crystal  space group  system  functional  frequency of the lowest Γ-point optical mode (negative values denote imaginary frequencies) [1/cm]
Cl3 Cr1  R-3c  lattice fixed to that of MoCl3  HSE  99.57
Y2GeO5  Cmc21  -  MACE-MPA-0 (machine-learned potential)  85.82